First-principles data

Compound  Space group  Method  Result
LaMg$_4$Ru  Pmma  r2SCAN meta-GGA  unit cell volume 281.2 Å³; number of formula units Z 2; volume per atom 23.43 Å³
NiCuAl$_2$  P4/mmm  DFT-LDA  unit-cell volume (Z = 1) 47.25 Å³
TaNi$_2$Te$_2$  P$\bar{3}$m1  r2SCAN meta-GGA  unit-cell volume 108.0 Å³; number of atoms in the cell 5
CaPbSe2  P4/mmm  r2SCAN+rVV10  unit-cell volume (Z = 1) 110.4 Å³; volume per atom 27.59 Å³
BeAl2TeSe3  P1  r2SCAN+rVV10  unit cell volume (7 atoms) 166.3 Å³
BaMgSi$_2$O$_6$  I4/m  r2SCAN meta-GGA  cell volume V (40 atoms) 563.2 Å³
CaSrSi  F$\bar{4}$3m  DFT (PBEsol)  unit cell volume 393.7 Å³; number of formula units Z 4
c-HfO$_2$  -  DFT-LDA  unit cell volume 124.7 Å³; number of atoms in the cell 12; volume per atom 10.40 Å³
Lu$_2$Ni$_{21}$B$_6$  Fm$\bar{3}$m  r2SCAN meta-GGA  unit cell volume 1170 Å³; number of formula units Z 4
Ag$_3$PtSbTe$_4$  P2$_1$  r2SCAN+rVV10  volume of the unit cell 892.1 Å³; number of formula units Z 4
ordered Ga$_{0.5}$Al$_{0.125}$In$_{0.375}$As$_{0.5}$Sb$_{0.5}$  Cm  r2SCAN meta-GGA  volume of the conventional unit cell (32 atoms) 914.2 Å³
BaPd2Ge  R-3m  HSEsol  unit cell volume (hexagonal axes) 272.3 Å³; number of formula units Z 3
Zr$_2$As$_2$Te  Pnma  r2SCAN+rVV10  unit cell volume 439.2 Å³; number of formula units Z 4; volume per atom 21.96 Å³
Cd5Zn2Se7  R3m  SevenNet-0 (machine-learned potential)  unit cell volume (hexagonal axes, 42 atoms) 1180 Å³
ordered CuCd$_{1.5}$Hg$_{0.5}$GaSe$_4$  C2  DFT (PBEsol)  cell volume V 794.4 Å³; number of atoms in the cell 32; volume per atom 24.83 Å³
AuInPd  F$\bar{4}$3m  HSE12  conventional cell volume (Z = 4) 251.1 Å³